Calculated properties

Within PBEsol, zavaritskite (BiOF) in P4/nmm is found to have a volume of the conventional unit cell (Z = 2) of 86.04 Å³ and a volume per atom of 14.34 Å³.
Within r²SCAN, Ca₅Sm₂Rh in R3̄m is found to have a unit cell volume (hexagonal axes) of 930.0 Å³, a number of atoms in the cell of 24 and a volume per atom of 38.75 Å³.
Mg₃WAs₃ in Cmcm was studied in PBEsol, where its unit cell volume equals 548.4 Å³ and its number of atoms in the cell equals 28.
Within r²SCAN, TiGa in Pnma is found to have a cell volume V (8 atoms) of 130.4 Å³.
Within r²SCAN, La₂Li₃AlGa₄ in P4̄m2 is found to have a cell volume (Z = 1) of 202.3 Å³.
Within r²SCAN+rVV10, ReCoP in Pnma is found to have a volume of the conventional unit cell (Z = 4) of 139.7 Å³.
Within PBEsol, Ag₂SnBr₆ in Fm3̄m is found to have a volume of the conventional unit cell (36 atoms) of 1033 Å³ and a volume per atom of 28.68 Å³.
quadruple perovskite BiMn₇O₁₂ in Cm was studied in r²SCAN+U, where its unit cell volume equals 420.4 Å³, its number of atoms in the cell equals 40 and its volume per atom equals 10.51 Å³.
CaLaAs₂ in P4/mmm was studied in r²SCAN+rVV10, where its cell volume (4 atoms) equals 112.4 Å³.
Within r²SCAN+rVV10, CrGe₃Te₂ in R3̄m is found to have a cell volume V (hexagonal axes, 36 atoms) of 901.4 Å³.
Within optPBE-vdW, AgNiCuAl in Pmmm is found to have a cell volume V of 54.96 Å³, a number of formula units Z of 1 and a volume per atom of 13.74 Å³.
Within r²SCAN+rVV10, Mn₅As₂Te₂ in P4̄m2 is found to have a volume of the unit cell (9 atoms) of 214.8 Å³.
BaRu₃C in Pm3̄m was studied in r²SCAN, where its unit-cell volume (5 atoms) equals 77.40 Å³.
LaCu₂Au in Cmcm was studied in HSE06, where its unit cell volume equals 330.2 Å³ and its number of atoms in the cell equals 16.
TiMoCo6 in P4/mmm was studied in PBE, where its unit cell volume (8 atoms) equals 91.40 Å³ and its volume per atom equals 11.42 Å³.
CoCuAl₂ in Cmme was studied in PET-OMat-S (machine-learned potential), where its unit cell volume (16 atoms) equals 200.3 Å³ and its volume per atom equals 12.52 Å³.
BaAu₂GeS₄ in C222₁ was studied in r²SCAN, where its unit cell volume equals 798.4 Å³ and its number of atoms in the cell equals 32.
Within PET-OMAD-S (machine-learned potential), TaNbP2 in R-3m is found to have a volume of the conventional unit cell (hexagonal axes) of 190.2 Å³ and a number of atoms in the cell of 12.
WCoB in Pnma was studied in r²SCAN, where its unit cell volume (12 atoms) equals 121.0 Å³ and its volume per atom equals 10.08 Å³.
Na9Ti3AlAs8 in C2 was studied in PBEsol, where its unit-cell volume equals 1024 Å³ and its number of formula units Z equals 2.
Within OFR2, Ti₄AlC₂Se in P6̄m2 is found to have a cell volume of 108.3 Å³, a number of formula units Z of 1 and a volume per atom of 13.54 Å³.
Within vdW-DF-C09, PtAu₂Al in I4̄m2 is found to have a volume of the conventional unit cell of 127.8 Å³, a number of formula units Z of 2 and a volume per atom of 15.97 Å³.
Within HSE06, Mg₃HgZnS₅ in R3m is found to have a volume of the conventional unit cell (hexagonal axes) of 682.1 Å³ and a number of formula units Z of 3.
Within PBE+D3(BJ), Sr₃Fe₂O₅Br₂ in I4/mmm is found to have a unit cell volume of 393.6 Å³ and a number of formula units Z of 2.
Within HSE06, Cu₂ZnSiTe₄ in I4̄ is found to have a unit cell volume (16 atoms) of 431.0 Å³ and a volume per atom of 26.94 Å³.
ThBeAs₂ in P2₁/c was studied in r²SCAN, where its unit-cell volume (Z = 4) equals 345.0 Å³.
2H-YCuO₂ was studied in r²SCAN, where its unit cell volume equals 122.7 Å³ and its number of formula units Z equals 2.
Within r²SCAN, Ca4Ir2PdPtZn2 in Cm is found to have a unit-cell volume of 410.6 Å³, a number of formula units Z of 2 and a volume per atom of 20.53 Å³.
Within r²SCAN+rVV10, Hf₄N₃ in R3m is found to have a unit cell volume (hexagonal axes, 21 atoms) of 275.9 Å³.
Sc3InN4 in Pm-3m was studied in r²SCAN, where its unit cell volume equals 94.43 Å³ and its number of atoms in the cell equals 8.
Within PBE, rutile HfO2 in P42/mnm is found to have a unit cell volume of 75.13 Å³ and a number of atoms in the cell of 6.
Within PBEsol, AgCu₈ in I4/mmm is found to have a unit cell volume of 215.7 Å³ and a number of formula units Z of 2.